Simulation summary

When Fe2O3 (space group R-3c) is calculated with DFT-PBE, the unit cell volume (hexagonal axes) is 262.5 Å³, the number of formula units Z is 6 and the volume per atom is 8.751 Å³. We ran DFT-r2SCAN on Li8GeO6 (space group P63cm) and found that its unit cell volume (30 atoms) is 276.8 Å³. We ran DFT-PBEsol on EuAg2Si2 (space group I4/mmm) and found that its unit cell volume is 186.1 Å³ and its number of atoms in the cell is 10. When K7LiSi8 (space group Pa-3) is calculated with DFT-r2SCAN, the unit cell volume (64 atoms) is 1950 Å³ and the volume per atom is 30.47 Å³. We ran r²SCAN+U on Ba3CdCo2O6 (space group C2) and found that its unit cell volume is 424.1 Å³, its number of formula units Z is 2 and its volume per atom is 17.67 Å³. When BaMgPH (space group P4/nmm) is calculated with PET-OMat-S (machine-learned potential), the unit cell volume is 179.6 Å³, the number of atoms in the cell is 8 and the volume per atom is 22.44 Å³. We ran DFT-PBEsol on ScAgO2 (space group P63/mmc) and found that its unit cell volume (8 atoms) is 108.3 Å³. We ran PET-OMat-S (machine-learned potential) on Cs2ReF2I4 (space group I4/mmm) and found that its unit cell volume (18 atoms) is 755.5 Å³ and its volume per atom is 41.97 Å³. We ran DFT-PBE on CdO (cadmium monoxide) (space group Fm-3m) and found that its unit cell volume is 109.4 Å³, its number of atoms in the cell is 8 and its volume per atom is 13.68 Å³. When Sc6Ni2PdZn3 (space group Cmmm) is calculated with DFT-PBEsol, the unit cell volume is 407.5 Å³ and the number of formula units Z is 2. We ran DFT-r2SCAN on KAgAsCl6 (space group C2) and found that its unit cell volume (18 atoms) is 527.0 Å³ and its volume per atom is 29.28 Å³. When Rb2HgTeO4 (space group P4/mmm) is calculated with r²SCAN+rVV10, the unit cell volume (Z = 1) is 153.7 Å³. When SnSi3O8 (space group Cmmm) is calculated with vdW-DF2, the unit cell volume is 227.3 Å³ and the number of formula units Z is 2. When EuGe(PO4)2 (space group C2/m) is calculated with DFT-r2SCAN, the unit cell volume (Z = 2) is 293.0 Å³. We ran BLYP on ScAuLiAl (space group F-43m) and found that its unit cell volume is 277.4 Å³, its number of formula units Z is 4 and its volume per atom is 17.34 Å³. We ran DFT-PBE on Cd2Sn3O8 (space group C2/m) and found that its unit cell volume is 371.7 Å³, its number of formula units Z is 2 and its volume per atom is 14.29 Å³.